When ScGaO3 [C2/c, monoclinic] is calculated with r²SCAN, the Fröhlich binding energy for holes is 305 meV and the Fröhlich polaron binding energy E_p (electron) is 135 meV.